Simulation summary

* ZrNbFe2 (space group Fm-3m): r2SCAN enthalpy of formation 0.0 eV per atom
* VSbO₅ (space group P4₁2₁2): r2SCAN+U enthalpy of formation -1.9 eV per atom
* NiPtS₄ (space group C2/m): r2SCAN+rVV10 enthalpy of formation -0.4 eV per atom
* LuPtAl (space group Pnma): r2SCAN enthalpy of formation -1.3 eV per atom
* Nb₄MnRu (space group Pmma): r2SCAN enthalpy of formation -0.1 eV per atom
* ordered Y₂Hf₀.₅Zr₀.₅Zn₃ (space group C2/m): PBEsol enthalpy of formation -0.3 eV per atom
* Ti8O13 (space group P-1): r2SCAN+U+rVV10 enthalpy of formation -3.2 eV per atom
* Ba₂RuNbO₆ (space group Fm-3m): r2SCAN enthalpy of formation -2.7 eV per atom
* K₃LuNb₂O₈ (space group P-3m1): SCAN+rVV10 enthalpy of formation -2.9 eV per atom
* Au₂In₂Sn (space group P-3m1): r2SCAN enthalpy of formation -0.2 eV per atom
* Ce₅Si₃ (space group P6₃/mcm): r2SCAN enthalpy of formation -0.6 eV per atom
* AuInGa2 (space group P21/m): r2SCAN enthalpy of formation -0.1 eV per atom
* CrRh2O6 (space group P-31m): r2SCAN enthalpy of formation -1.2 eV per atom
* Ta₆C₅ (space group R-3m): r2SCAN+D4 enthalpy of formation -0.7 eV per atom
* HfCd (space group P4/nmm): r2SCAN enthalpy of formation -0.1 eV per atom
* TiNb₂C₃ (space group C2/m): r2SCAN+rVV10 enthalpy of formation -0.8 eV per atom